DFT results

Q: What does r2SCAN give for Bi<sub>3</sub>O<sub>4</sub>F (P2/c)?
A: The electron occupation of the 6s subshell per bismuth atom is 1.7, the mean energy of the filled bismuth 6s states measured from the valence band edge is -8.26 eV, the electron occupation of the 6p subshell per bismuth atom is 1.4, the mean energy of the filled bismuth 6p states measured from the valence band edge is -3.53 eV, the electron occupation of the 2p subshell per oxygen atom is 5.0 and the mean energy of the filled oxygen 2p states measured from the valence band edge is -2.53 eV.